At the revPBE level, NaLiClI in P4/mmm shows a unit cell volume of 111.2 Å³, a number of atoms in the cell of 4 and a volume per atom of 27.80 Å³.